| formula | space group | functional | result |
|---|---|---|---|
| ScZr<sub>4</sub>Ru | #12 | DFT-r2SCAN | interband ε<sub>2</sub> at 3 eV 18; interband ε<sub>2</sub> at 5 eV 8.7 |
| YPt2Ga2 | I4/mmm | DFT-r2SCAN | interband ε<sub>2</sub> at 0.5 eV 62; interband ε<sub>2</sub> at 0.75 eV 47; interband ε<sub>2</sub> at 1 eV 32; interband ε<sub>2</sub> at 1.25 eV 25; interband ε<sub>2</sub> at 1.5 eV 16; interband ε<sub>2</sub> at 2 eV 8.2 |